DFT results

When L12 CuPt$_3$ (space group Pm-3m) is calculated with PET-OMat-S (machine-learned potential), the cell volume V (4 atoms) is 58.92 Å³ and the volume per atom is 14.73 Å³. When the Ag-Al compound Ag$_2$Al (space group P2/m) is calculated with DFT (r2SCAN), the unit cell volume (6 atoms) is 98.72 Å³.